DFT results

Task: estimate the GGA-PBEsol result for Pb4GeCSn2 [R3m].
Answer: unit cell volume (hexagonal axes) 757.5 Å³, number of formula units Z 3 and volume per atom 31.56 Å³

Task: estimate the DFT-LDA result for HfGe [P-3m1].
Answer: volume of the unit cell 76.86 Å³ and number of atoms in the cell 4

Task: estimate the AM05 result for Tl2CaGeS4 [I-42m].
Answer: cell volume V (Z = 2) 402.8 Å³ and volume per atom 25.17 Å³

Task: estimate the GGA-PBEsol result for fcc iridium [Fm-3m].
Answer: volume of the unit cell (4 atoms) 56.15 Å³

Task: estimate the r²SCAN result for AlGaN2 [P4/mmm].
Answer: cell volume V 35.40 Å³ and number of formula units Z 1

Task: estimate the DFT-LDA result for AlGaPAs [R3m].
Answer: conventional cell volume (hexagonal axes, 12 atoms) 252.5 Å³

Task: estimate the r²SCAN+rVV10 result for Cs2Ac2US6 [C2/m].
Answer: unit-cell volume (22 atoms) 784.1 Å³ and volume per atom 35.64 Å³

Q: What does r²SCAN+rVV10 give for NiSO4·H2O [C2/c]?
A: The volume of the conventional unit cell (36 atoms) is 333.7 Å³.